First-principles data

In2NAs in R3m
functional: PW91
unit cell volume (hexagonal axes): 273.1 Å³
number of atoms in the cell: 12

L12 AuCu3 in Pm-3m
functional: r²SCAN
unit cell volume (Z = 1): 52.08 Å³
volume per atom: 13.02 Å³

calcium zinc oxide Ca2ZnO3 in Immm
functional: HSE
unit cell volume (Z = 2): 155.2 Å³

In2SeS in Pm
functional: PBE+D3(BJ)
unit cell volume (16 atoms): 444.3 Å³